SrBiO3 (C2/c, #15), hole-type charge carriers by r2SCAN with spin–orbit coupling (remark: The undoped crystal's own electrons and holes change the coefficient by 10 μV/K or more up to 10¹⁸ per cm³ at 600 K and up to 10¹⁹ at 900 K, and the second set's often at heavier doping and lower temperature too. Those values, of which some even have their sign reversed, hang on the gap, and on giving electrons and holes the same relaxation time. r2SCAN usually makes a gap too narrow. HSE06 gives these bands a gap of 1.29 eV) → highest power factor over relaxation time (300 K) 26 ×10¹⁰ W/(m K² s), highest power factor over relaxation time (600 K) 40 ×10¹⁰ W/(m K² s), highest power factor over relaxation time (900 K) 48 ×10¹⁰ W/(m K² s)
SrPdF6 (R-3, #148), conduction electrons by HSE06 with spin–orbit coupling (remark: The electrons are so heavy that they may hop rather than move in bands, which the calculation assumes) → highest power factor over relaxation time (300 K) 16 ×10¹⁰ W/(m K² s), highest power factor over relaxation time (600 K) 16 ×10¹⁰ W/(m K² s), highest power factor over relaxation time (900 K) 13 ×10¹⁰ W/(m K² s)
Ba3Zr2S7 (I4/mmm, #139), hole-type charge carriers by HSE06 with spin–orbit coupling → highest power factor over relaxation time (300 K) 9.8 ×10¹⁰ W/(m K² s), highest power factor over relaxation time (600 K) 27 ×10¹⁰ W/(m K² s), highest power factor over relaxation time (900 K) 44 ×10¹⁰ W/(m K² s)
Cs2Te3 (Cmc21, #36), hole-type charge carriers by r2SCAN with spin–orbit coupling (remark: The undoped crystal's own electrons and holes change the coefficient by 10 μV/K or more up to 10¹⁸ per cm³ at 600 K and up to 10¹⁹ at 900 K, and the second set's often at heavier doping and lower temperature too. Those values, of which some even have their sign reversed, hang on the gap, and on giving electrons and holes the same relaxation time. r2SCAN usually makes a gap too narrow. HSE06 gives these bands a gap of 1.08 eV) → highest power factor over relaxation time (300 K) 16 ×10¹⁰ W/(m K² s), highest power factor over relaxation time (600 K) 18 ×10¹⁰ W/(m K² s), highest power factor over relaxation time (900 K) 18 ×10¹⁰ W/(m K² s)
rhenium nitride tetrachloride (I4, #79), hole-type charge carriers by r2SCAN with spin–orbit coupling (remark: The undoped crystal's own electrons and holes change the coefficient by 10 μV/K or more up to 10¹⁹ per cm³ at 900 K, and the second set's often at heavier doping and lower temperature too. Those values hang on the gap, and on giving electrons and holes the same relaxation time. r2SCAN usually makes a gap too narrow. HSE06 gives these bands a gap of 1.87 eV) → highest power factor over relaxation time (300 K) 29 ×10¹⁰ W/(m K² s), highest power factor over relaxation time (600 K) 44 ×10¹⁰ W/(m K² s), highest power factor over relaxation time (900 K) 44 ×10¹⁰ W/(m K² s)
Na3TlO2 (Pnma, #62), conduction electrons by HSE06 with spin–orbit coupling → highest power factor over relaxation time (300 K) 7.7 ×10¹⁰ W/(m K² s), highest power factor over relaxation time (600 K) 17 ×10¹⁰ W/(m K² s), highest power factor over relaxation time (900 K) 26 ×10¹⁰ W/(m K² s)
Zn2SnSiAs4 (I-42m), electrons by r2SCAN with spin–orbit coupling (remark: The undoped crystal's own electrons and holes change the coefficient by 10 μV/K or more up to 10¹⁸ per cm³ at 600 K and up to 10¹⁹ at 900 K, and the second set's often at heavier doping and lower temperature too. Those values hang on the gap, and on giving electrons and holes the same relaxation time. r2SCAN usually makes a gap too narrow. HSE06 gives these bands a gap of 0.69 eV) → highest power factor over relaxation time (with a coefficient of at least 100 microvolt per K, 600 K) 13 ×10¹⁰ W/(m K² s), highest power factor over relaxation time (with a coefficient of at least 100 microvolt per K, 900 K) 29 ×10¹⁰ W/(m K² s)
Mo2Sb2O11 (R-3m, #166), hole-type charge carriers by r2SCAN with spin–orbit coupling → highest power factor over relaxation time (300 K) 19 ×10¹⁰ W/(m K² s), highest power factor over relaxation time (600 K) 31 ×10¹⁰ W/(m K² s), highest power factor over relaxation time (900 K) 35 ×10¹⁰ W/(m K² s)
CuGaGeS4 (I-4, #82), hole-type charge carriers by HSE06 with spin–orbit coupling → highest power factor over relaxation time (300 K) 29 ×10¹⁰ W/(m K² s), highest power factor over relaxation time (600 K) 64 ×10¹⁰ W/(m K² s), highest power factor over relaxation time (900 K) 81 ×10¹⁰ W/(m K² s)
Ag2SnSeS2 (Cmc21, #36), hole-type charge carriers by r2SCAN with spin–orbit coupling (remark: The undoped crystal's own electrons and holes change the coefficient by 10 μV/K or more up to 10¹⁹ per cm³ at 600 K and up to 10²⁰ at 900 K, and the second set's often at heavier doping and lower temperature too. Those values, of which some even have their sign reversed, hang on the gap, and on giving electrons and holes the same relaxation time. r2SCAN usually makes a gap too narrow. HSE06 gives these bands a gap of 1.04 eV) → highest power factor over relaxation time (300 K) 16 ×10¹⁰ W/(m K² s), highest power factor over relaxation time (600 K) 34 ×10¹⁰ W/(m K² s), highest power factor over relaxation time (900 K) 46 ×10¹⁰ W/(m K² s)
actinium bromide (P63/m, #176), conduction electrons by r2SCAN with spin–orbit coupling → highest power factor over relaxation time (300 K) 3.5 ×10¹⁰ W/(m K² s), highest power factor over relaxation time (600 K) 8.8 ×10¹⁰ W/(m K² s), highest power factor over relaxation time (900 K) 15 ×10¹⁰ W/(m K² s)
YAgSn (P63mc, #186), hole-type charge carriers by HSE06 with spin–orbit coupling → highest power factor over relaxation time (300 K) 0.81 ×10¹⁰ W/(m K² s), highest power factor over relaxation time (600 K) 3.0 ×10¹⁰ W/(m K² s), highest power factor over relaxation time (900 K) 5.1 ×10¹⁰ W/(m K² s)